According to r2SCAN with spin–orbit coupling, PdCaTe (P6<sub>3</sub>/mmc, #194) (remark: The undoped crystal's own electrons and holes change the coefficient by 10 μV/K or more up to 10¹⁸ per cm³ at 300 K, up to 10¹⁹ at 600 K and up to 10²⁰ at 900 K, and the second set's often at heavier doping and lower temperature too. Those values hang on the gap, and on giving electrons and holes the same relaxation time. r2SCAN usually makes a gap too narrow. HSE06 gives these bands a gap of 0.14 eV) has a undoped Seebeck coefficient with scattering by density of states (300 K) of -45 μV/K, a undoped Seebeck coefficient with scattering by density of states (600 K) of -3 μV/K and a undoped Seebeck coefficient with scattering by density of states (900 K) of 42 μV/K.

According to HSE, PSe (C2/m) has a computed least direct gap of 1.60 eV and a computed band gap with spin-orbit coupling of 1.40 eV.

According to r²SCAN, C14 Laves phase Cr<sub>2</sub>Ti has a density of 6.35 g/cm³, an energy above competing phases of 103 meV/atom, a cohesive energy of 3.78 eV/atom and a states at Fermi level of 0.53 per eV per atom.

According to r2SCAN+rVV10, Y<sub>8</sub>GeP<sub>3</sub>Te<sub>3</sub> (R-3m, #166) has a states at the Fermi level of 0.42 per eV per atom.

According to r²SCAN, Ir<sub>6</sub>Sc<sub>2</sub>B (Fm-3m, #225) has a formation energy of -0.82 eV/atom.

According to HISS, the (11-20) facet of NbYN<sub>2</sub> (P6<sub>3</sub>/mmc, #194) (t<sub>film</sub> = 4.7 Å) (remark: doubtful: it includes the strain energy of another functional's geometry) has a surface energy of 2.51 J/m2.

According to r²SCAN, Rh<sub>2</sub>Ir<sub>2</sub>YCa (Imm2, #44) has a density of 11.27 g/cm³, a mean distance to the nearest neighbour of 2.790 Å, a lattice constant a of 5.249 Å, a lattice constant b of 5.335 Å, a lattice constant c of 7.572 Å and a mean distance from Ir to its 6 nearest neighbours of 2.649 Å.

According to r²SCAN, HfTiPd14 (P4/mmm) has a width of hyperbolic range of 0.00 eV and a mean interband ε2 from 800 to 2500 nm of 42.

According to r²SCAN, ZnMg<sub>8</sub> (I4/mmm, #139) has a bulk modulus of 42 GPa.

According to r²SCAN, NiMg<sub>2</sub>H<sub>4</sub> (C2/c, #15) (temperature: 300 K) has a frequency below which heat is carried in 100 nm grains (50%) of 81 cm-1 and a frequency below which heat is carried in 100 nm grains (90%) of 196 cm-1.

According to r2SCAN+D3(BJ)-ATM, a 2D form of GaInS<sub>2</sub>Se (Cmc2<sub>1</sub>, #36) (3 ML) has a cleavage energy of 0.25 J/m2.

According to AM05, AlZnRhIr (P4<sub>2</sub>22, #93) (remark: doubtful: it includes the strain energy of another functional's geometry) has a formation energy of -0.67 eV/atom.